Simulation summary

Compound, Symmetry, Method, Remark, Total magnetic moment per atom [μB/atom]
FeNi2Pt3, Cmmm, r2SCAN meta-GGA, -, 1.0
orthorhombic Nb3Fe3Ni3In2Ga, Imm2, r2SCAN meta-GGA, -, 0.5
tau-boride Hf2Ni21B6, -, r2SCAN meta-GGA, the magnetic order is undecided, 0.0
triclinic PbCu7W8O32, P1, r2SCAN+U, -, 0.0
tetragonal CsLiMgS2, I-4m2, r2SCAN meta-GGA, -, 0.0
Bi2CuPtO6, P21/c, r2SCAN meta-GGA, -, 0.0
TlP, F-43m, HSE06+D3, -, 0.0
hexagonal iron diboride, P6/mmm, DFT (PBEsol), -, 0.2
rhombohedral NiPd3O8, R-3m, r2SCANh, -, 0.0
monoclinic AgMnCl4, C2/c, r2SCAN+U+rVV10, -, 0.0
Fr3MoCl6, P-31c, r2SCAN+U+rVV10, -, 0.3
monoclinic Cr3Ga4, C2/m, r2SCAN meta-GGA, -, 0.0